Computed values

At the r2SCAN level, monoclinic rubidium molybdate shows a static relative permittivity of 6.
According to r2SCAN, Ag4InP10 [R3m] has a real part of the dielectric constant at a wavelength of 633 nm of 12 and an ε″(633 nm) of 5.7.
At the r2SCAN level, CoSe3Y4 [P2/c] shows a K/μ of 1.61, a longitudinal wave speed cL of 4.74 km s⁻¹, a shear wave velocity of 2.76 km s⁻¹, an average sound speed v_avg of 3.06 km s⁻¹, a Debye temperature θD of 315 K and a lower limit of lattice thermal conductivity of 0.68 W/m·K.
At the HSE06 level, ClO4Tm3 [Cmcm] (remark: 4f levels left out) shows a calculated lowest direct bandgap of 5.74 eV.
According to r2SCAN, CuO6PtW [Pc] (remark: without LO-TO splitting) has a highest Γ-point phonon frequency of 873 cm-1.
At the r2SCAN level, caesium carbonate [Pnma] shows a formation energy relative to the convex hull of 0.0 meV per atom, a cohesive energy of 4.79 eV atom⁻¹ and a mass density of 4.12 g/cm3. Experiment gives Cs2CO3 (P21/c) a density of 4.24 g/cm³.
According to r2SCAN+rVV10, potassium hexachloroniobate(IV) [P4/mnc] has an average Bader volume of K of 21.4 Å^3, an average Bader volume of Nb of 11.9 Å^3 and an average Bader volume of Cl of 30.4 Å^3.
According to r2SCAN, ScCo2B2 [I4/mmm] has a rigidity modulus of 139 GPa, a modulus of elasticity in tension of 334 GPa, a Poisson's ratio of 0.20, a mass density of 6.07 g/cm3, a bulk modulus (K) of 180 GPa and a universal anisotropy index (5G_V/GR + KV/KR − 6) of 0.43.
At the TASK level, Si2C3 [C2/m] (+1% uniaxial strain along [100]) shows a hole eff. mass (directional harmonic avg.) of 0.383 m₀.
According to r2SCAN+rVV10, P63/mmc Ru(0001) on Cmc21 Mg2PN3(100) has a minimum interfacial distance of 2.28 angstrom and an interfacial dipole of 2.48 eV.
At the r2SCAN level, KCa12Si4O18(SO4)2F [R-3m] (at 300 K) shows a phonon frequency below which 50% of the heat is carried of 53 cm-1 and a phonon frequency below which 90% of the heat is carried of 186 cm-1.
According to r2SCAN with HSE06 band edges, a Ga-site vacancy in Ga2GeO5 [Cmcm] has an ε(0/+3) − Ev of 1.53 eV, an Ec − ε(0/+3) of 3.02 eV, an ε(-3/-2) − Ev of 2.77 eV and an Ec − ε(-3/-2) of 1.78 eV.